First-principles data

compound	symmetry	case	method	result	measured
V5Mo7	C2/m, monoclinic	-	PBEsol+DMFT	Sommerfeld coefficient γ 21.10 mJ/(mol K²)	-
GaGe2Bi	I-42d, tetragonal	-	r²SCAN+rVV10	energy above the hull (EAH) 108 meV/atom; cohesive energy of the solid 3.32 eV atom⁻¹; density of states at the Fermi energy 0.07 per eV per atom; unrenormalised electronic heat capacity coefficient 0.68 mJ/(mol K²); volumetric mass density 6.49 g/cm³; ΔEf with SOC 0.130 eV atom⁻¹	-
WRu	Pmma	-	PBEsol+DMFT	Sommerfeld coefficient γ 4.946 mJ/(mol K²)	-
alpha-FeSi2	-	-2.4% equibiaxial strain in (001)	PBEsol+DMFT	Sommerfeld coefficient γ 2.841 mJ/(mol K²)	-
La3AlVSe7	P63, hexagonal	-	r²SCAN+rVV10	Cv(50 K) 108 J/(mol K); Cv(100 K) 206 J/(mol K); Cv(200 K) 268 J/(mol K); Cv(298 K) 283 J/(mol K); Cv(600 K) 295 J/(mol K); Cv(1000 K) 298 J/(mol K)	-
Ti2TaGe2	P4/mbm, tetragonal	-	r²SCAN	energy above the hull (EAH) 0.0 meV/atom; cohesive energy of the solid 5.66 eV atom⁻¹; density of states at the Fermi energy 0.43 per eV per atom; unrenormalised electronic heat capacity coefficient 5.10 mJ/(mol K²); volumetric mass density 8.75 g/cm³; ΔEf with SOC -0.647 eV atom⁻¹	-
β-FeSe	P4/nmm, tetragonal	-	r²SCAN+rVV10	density at 300 K 5.25 g/cm³; bulk modulus K0 in the static approximation 25 GPa; K(T = 0 K) 24 GPa; K(T = 300 K) 22 GPa; isobaric heat capacity at 300 K 47.0 J/(mol K); specific heat (300 K) 0.349 kJ/(kg K)	density = 6.7 g/cm³ (300 K), bulk modulus = 31 GPa (high-resolution neutron powder diffraction)
Y2Ni3Ge2	C2/m, monoclinic	-	r²SCAN	energy above the hull (EAH) 106 meV/atom; cohesive energy of the solid 4.90 eV atom⁻¹; density of states at the Fermi energy 0.53 per eV per atom; unrenormalised electronic heat capacity coefficient 8.75 mJ/(mol K²); volumetric mass density 7.14 g/cm³	-
Sc5Zn4Ga	P4/mmm, tetragonal	-	r²SCAN	energy above the hull (EAH) 7 meV/atom; cohesive energy of the solid 3.35 eV atom⁻¹; density of states at the Fermi energy 0.70 per eV per atom; unrenormalised electronic heat capacity coefficient 16.6 mJ/(mol K²); volumetric mass density 4.99 g/cm³	-
Pd2Bi3	R-3c, rhombohedral	-	r²SCAN+rVV10	energy above the hull (EAH) 59 meV/atom; cohesive energy of the solid 3.50 eV atom⁻¹; density of states at the Fermi energy 0.50 per eV per atom; unrenormalised electronic heat capacity coefficient 5.90 mJ/(mol K²); volumetric mass density 11.12 g/cm³; ΔEf with SOC -0.156 eV atom⁻¹	-
WPd2Au	R-3m, rhombohedral	-	PBEsol+DMFT	Sommerfeld coefficient γ 7.380 mJ/(mol K²)	-
Zr3NiPtAuZn3	P-6	-	r²SCAN	energy above the hull (EAH) 0.0 meV/atom; cohesive energy of the solid 4.56 eV atom⁻¹; density of states at the Fermi energy 0.57 per eV per atom; unrenormalised electronic heat capacity coefficient 12.15 mJ/(mol K²); volumetric mass density 10.01 g/cm³; ΔEf with SOC -0.650 eV atom⁻¹	-